Calculations on GaAs/AlAs0.8125Sb0.1875, (001) orientation, at the in-plane lattice constant of AlP0.5625Sb0.4375 with HSE06 + spin-orbit coupling yield a valence band step from the second layer to the first layer of 0.370 eV, a computed band gap Eg of the first layer of 1.000 eV and a computed band gap Eg of the second layer of 1.636 eV. With r²SCAN + spin-orbit coupling, we obtain for Sc4CoRh2In (R-3m) a MCA constant of -0.10 MJ/m³ and a magneto-crystalline anisotropy energy E_MCA of -0.089 meV per magnetic atom. Calculations on trigonal CaMgZnP2 (P3m1, trigonal) with TASK yield a computed Eg^dir − Eg (TASK) of 0.45 eV. Calculations on Co3Ru2 (P4/mmm) with vdW-DF-cx yield a computed bandgap of 0.0 eV.